Calculated properties

crystal  space group  theory  states at the Fermi level [per eV per atom]
Ni2RhGa  I-4m2  r2SCAN meta-GGA  0.62